formula  space group  system  method  remark  result
intermetallic Hf6Zn7  R-3m  -  r²SCAN  -  DOS at the Fermi level 0.49 per eV per atom
Lu2CCl2  R-3m  holes  r²SCAN + spin-orbit coupling  The undoped crystal's own electrons and holes change the coefficient by 10 μV/K or more up to 10¹⁹ per cm³ at 900 K, and the second set's often at heavier doping and lower temperature too. Those values hang on the gap, and on giving electrons and holes the same relaxation time. r2SCAN usually makes a gap too narrow. HSE06 gives these bands a gap of 1.68 eV  thermoelectric power (TEP) at room temperature with doping of 1e+18 per cubic centimetre 700 μV K⁻¹; thermoelectric power (TEP) at room temperature with doping of 1e+19 per cubic centimetre 503 μV K⁻¹; thermoelectric power (TEP) at room temperature with doping of 1e+20 per cubic centimetre 309 μV K⁻¹; thermoelectric power (TEP) at room temperature with doping of 1e+21 per cubic centimetre 153 μV K⁻¹
Rb2AgVS4  Fddd  -  r²SCAN  -  crystal cohesive energy 3.73 eV per atom
monoclinic Ba2BiTaO6  -  -1.5% uniaxial strain along [010]  r²SCAN  doubtful  mh* (harmonic average over directions) 0.415 mₑ